First-principles data

| Formula | Symmetry | Method | Result |
|---|---|---|---|
| GaPO4 | I-4 | DFT-r2SCAN | volume of the conventional unit cell (12 atoms) 178.4 Å³ |
| Hf2WN3 | Immm | DFT-HSE06 | cell volume (12 atoms) 132.4 Å³ |
| calcium bismuth tantalum oxide Ca2BiTaO6 | P4/mmm | MACE-MPA-0 (machine-learned potential) | volume of the conventional unit cell (Z = 1) 151.8 Å³ |
| CsCl-type TmCd | Pm-3m | DFT-r2SCAN | cell volume V 51.77 Å³; number of formula units Z 1; volume per atom 25.89 Å³ |